Simulation summary

formula, symmetry, functional, result
SrCo(SO4)2, R-3, r2SCAN+U, absolute value of eQV_zz/h at the cobalt nucleus 94.0 MHz; highest Co NQR frequency 20.1 MHz; zz component of the S electric-field-gradient tensor in its principal axis system -0.23 ×10²¹ V/m²; S-site field-gradient asymmetry parameter 0.00; absolute value of eQV_zz/h at the sulfur nucleus 0.384 MHz; highest S NQR frequency 0.192 MHz
Na2NiGaF7, Imma, r2SCAN+U, absolute value of eQV_zz/h at the gallium nucleus 9.98 MHz; highest Ga NQR frequency 5.02 MHz
Ba2Sr2Zn3Si5, P-6m2, r2SCAN, absolute value of eQV_zz/h at the strontium nucleus 10.4 MHz; highest Sr NQR frequency 1.73 MHz
Tl4OBrF, P21/m, r2SCAN+rVV10, absolute value of eQV_zz/h at the bromine nucleus 49.1 MHz; highest Br NQR frequency 24.6 MHz; zz component of the F electric-field-gradient tensor in its principal axis system 2.36 ×10²¹ V/m²; F-site field-gradient asymmetry parameter 0.22
AlTaO4, Pnc2, r2SCAN, absolute value of eQV_zz/h at the tantalum nucleus 2445 MHz; highest Ta NQR frequency 524 MHz
C6H7ClCoN2O3, P21/c, r2SCAN+rVV10, absolute value of eQV_zz/h at the chlorine nucleus 14.9 MHz; highest Cl NQR frequency 7.45 MHz
LaRuGeO, P4/nmm, r2SCAN+rVV10, absolute value of eQV_zz/h at the ruthenium nucleus 95.3 MHz; highest Ru NQR frequency 28.6 MHz; zz component of the Ge electric-field-gradient tensor in its principal axis system 8.97 ×10²¹ V/m²; Ge-site field-gradient asymmetry parameter 0.00; absolute value of eQV_zz/h at the germanium nucleus 42.5 MHz; highest Ge NQR frequency 7.08 MHz
Bi2MgTe4, R-3m, r2SCAN+rVV10, absolute value of eQV_zz/h at the magnesium nucleus 0.486 MHz; highest Mg NQR frequency 0.146 MHz
SrCo12B6, R-3m, r2SCAN, absolute value of eQV_zz/h at the boron nucleus 0.681 MHz; highest B NQR frequency 0.355 MHz
ScCrMnC2, C2/m, r2SCAN, absolute value of eQV_zz/h at the chromium nucleus 19.0 MHz; highest Cr NQR frequency 10.9 MHz; zz component of the Mn electric-field-gradient tensor in its principal axis system -4.42 ×10²¹ V/m²; Mn-site field-gradient asymmetry parameter 0.28; absolute value of eQV_zz/h at the manganese nucleus 35.3 MHz; highest Mn NQR frequency 10.4 MHz
LaCuMgTe3, P21/m, r2SCAN+rVV10, absolute value of eQV_zz/h at the copper nucleus 6.25 MHz; highest Cu NQR frequency 3.13 MHz; zz component of the Mg electric-field-gradient tensor in its principal axis system -0.56 ×10²¹ V/m²; Mg-site field-gradient asymmetry parameter 0.21; absolute value of eQV_zz/h at the magnesium nucleus 2.68 MHz; highest Mg NQR frequency 0.796 MHz
Ba7Ti(BO3)6, R-3, r2SCAN, absolute value of eQV_zz/h at the boron nucleus 2.51 MHz; highest B NQR frequency 1.28 MHz
Mg(HF2)2, Fddd, r2SCAN, absolute value of eQV_zz/h at the hydrogen nucleus 0.057 MHz; highest H NQR frequency 0.043 MHz; zz component of the F electric-field-gradient tensor in its principal axis system 10.9 ×10²¹ V/m²; F-site field-gradient asymmetry parameter 0.61
Ba2Pt2Ge, C2/c, r2SCAN, absolute value of eQV_zz/h at the germanium nucleus 10.8 MHz; highest Ge NQR frequency 1.80 MHz
ZrNbNi, P21/m, r2SCAN, absolute value of eQV_zz/h at the niobium nucleus 58.4 MHz; highest Nb NQR frequency 9.61 MHz; zz component of the Ni electric-field-gradient tensor in its principal axis system 4.71 ×10²¹ V/m²; Ni-site field-gradient asymmetry parameter 0.19; absolute value of eQV_zz/h at the nickel nucleus 18.5 MHz; highest Ni NQR frequency 9.29 MHz
NiCo(TeO3)2, C2, r2SCAN+U, absolute value of eQV_zz/h at the cobalt nucleus 44.8 MHz; highest Co NQR frequency 8.89 MHz; zz component of the Te electric-field-gradient tensor in its principal axis system -48.6 ×10²¹ V/m²; Te-site field-gradient asymmetry parameter 0.25
Pd8ZnBi2, C2/m, r2SCAN, absolute value of eQV_zz/h at the bismuth nucleus 169 MHz; highest Bi NQR frequency 28.1 MHz
Pd8Cu2Bi, C2/m, r2SCAN, absolute value of eQV_zz/h at the bismuth nucleus 148 MHz; highest Bi NQR frequency 23.8 MHz
SrMgAu2In, I-4m2, r2SCAN, absolute value of eQV_zz/h at the magnesium nucleus 0.239 MHz; highest Mg NQR frequency 0.072 MHz; zz component of the In electric-field-gradient tensor in its principal axis system -3.06 ×10²¹ V/m²; In-site field-gradient asymmetry parameter 0.00; absolute value of eQV_zz/h at the indium nucleus 57.2 MHz; highest In NQR frequency 9.53 MHz
MgTi4GaC2, P-6m2, r2SCAN, absolute value of eQV_zz/h at the gallium nucleus 66.2 MHz; highest Ga NQR frequency 33.1 MHz; zz component of the C electric-field-gradient tensor in its principal axis system 0.25 ×10²¹ V/m²; C-site field-gradient asymmetry parameter 0.00
Ba2MnB6O12, R-3, r2SCAN+U, absolute value of eQV_zz/h at the manganese nucleus 17.8 MHz; highest Mn NQR frequency 5.34 MHz; zz component of the B electric-field-gradient tensor in its principal axis system 2.56 ×10²¹ V/m²; B-site field-gradient asymmetry parameter 0.66; absolute value of eQV_zz/h at the boron nucleus 2.51 MHz; highest B NQR frequency 1.34 MHz
LaPtCuGe2, I-4m2, r2SCAN, absolute value of eQV_zz/h at the copper nucleus 1.21 MHz; highest Cu NQR frequency 0.606 MHz; zz component of the Ge electric-field-gradient tensor in its principal axis system 6.82 ×10²¹ V/m²; absolute value of eQV_zz/h at the germanium nucleus 32.3 MHz; highest Ge NQR frequency 5.38 MHz
CsKB8O12F2, P321, r2SCAN, absolute value of eQV_zz/h at the potassium nucleus 2.45 MHz; highest K NQR frequency 1.22 MHz; zz component of the F electric-field-gradient tensor in its principal axis system 14.3 ×10²¹ V/m²; F-site field-gradient asymmetry parameter 0.00
TlWH2Cl8, P-1, r2SCAN+U+rVV10, absolute value of eQV_zz/h at the hydrogen nucleus 0.142 MHz; highest H NQR frequency 0.107 MHz
Zr5BBi3, P6_3/mcm, r2SCAN, absolute value of eQV_zz/h at the bismuth nucleus 316 MHz; highest Bi NQR frequency 50.9 MHz
CsHfPS5, P-1, r2SCAN+rVV10, absolute value of eQV_zz/h at the hafnium nucleus 633 MHz; highest Hf NQR frequency 128 MHz; zz component of the P electric-field-gradient tensor in its principal axis system -3.11 ×10²¹ V/m²; P-site field-gradient asymmetry parameter 0.71
CaCrF5, P2_1/c, r2SCAN+U, absolute value of eQV_zz/h at the chromium nucleus 18.0 MHz; highest Cr NQR frequency 9.01 MHz
Ti2Mn3Al, P63/mmc, r2SCAN, absolute value of eQV_zz/h at the manganese nucleus 24.2 MHz; highest Mn NQR frequency 7.21 MHz; zz component of the Al electric-field-gradient tensor in its principal axis system -1.68 ×10²¹ V/m²; Al-site field-gradient asymmetry parameter 0.10; absolute value of eQV_zz/h at the aluminum nucleus 5.95 MHz; highest Al NQR frequency 1.78 MHz
HfCuGa5, P4/mmm, r2SCAN, absolute value of eQV_zz/h at the copper nucleus 7.29 MHz; highest Cu NQR frequency 3.65 MHz
GaAlP2, I-42d, r2SCAN, absolute value of eQV_zz/h at the aluminum nucleus 0.029 MHz; highest Al NQR frequency 0.009 MHz; zz component of the P electric-field-gradient tensor in its principal axis system -2.15 ×10²¹ V/m²; P-site field-gradient asymmetry parameter 0.94
Sr2Sc2Bi2S, I4/mmm, r2SCAN+rVV10, absolute value of eQV_zz/h at the scandium nucleus 32.3 MHz; highest Sc NQR frequency 6.80 MHz; zz component of the Bi electric-field-gradient tensor in its principal axis system -2.56 ×10²¹ V/m²; Bi-site field-gradient asymmetry parameter 0.00; absolute value of eQV_zz/h at the bismuth nucleus 26.1 MHz; highest Bi NQR frequency 4.35 MHz
EuPdCuP2, I-4m2, r2SCAN, absolute value of eQV_zz/h at the copper nucleus 1.66 MHz; highest Cu NQR frequency 0.828 MHz; zz component of the P electric-field-gradient tensor in its principal axis system 7.50 ×10²¹ V/m²; P-site field-gradient asymmetry parameter 0.05